| compound | symmetry | system | functional | result |
|---|---|---|---|---|
| Hf2NbSb (hafnium niobium antimonide) | P4/mmm, No. 123 | - | PBEsol+SOC | average DOS within approximately ±0.2 eV of the Fermi level 0.657 states/eV per atom |
| W3Mn intermetallic | Pm-3n, No. 223 | - | r2SCAN meta-GGA | theoretical band-gap energy (incl. SOC) 0.00 eV |
| Ni5GaAs2 (nickel gallium arsenide) | Immm, No. 71 | - | r2SCAN meta-GGA | ε2 at 3 eV excluding the intraband (Drude) term 9.5; ε2 at 5 eV excluding the intraband (Drude) term 9.4 |
| Na3NpS4 (sodium neptunium sulfide) | P2/c, No. 13 | - | r2SCAN shifted to the HSE06 gap | static index of refraction (electronic only) 2.78; high-frequency dielectric constant 7.71; n(589 nm) 2.60; optical birefringence (λ → ∞) 0.848; birefringence at a wavelength of 589 nm 1.472; direct absorption edge (α = 1 μm⁻¹) 1.21 eV |
| BaSrMgSb2 (barium strontium magnesium antimonide) | Cmc21, No. 36 | - | r2SCAN+rVV10 and r2SCAN | average longitudinal optical (LO) phonon energy 18 meV |
| InAsS3 | Pnma | Fe on As's site, in the growth that favours it most | r2SCAN+rVV10 with HSE06 band edges | formation energy at the VBM for charge state +3 0.31 eV; formation energy at the VBM for charge state +2 0.26 eV; formation energy at the VBM for charge state +1 0.55 eV; formation energy at the VBM for charge state 0 1.18 eV; formation energy at the VBM for charge state -1 2.38 eV |
| Ca3La3Ni4 intermetallic | Amm2, No. 38 | - | r2SCAN meta-GGA | E_f -0.11 eV atom⁻¹ |
| K2UCl4F2 | P-1, No. 2 | - | r2SCAN+U | saturation magnetization 0.10 T |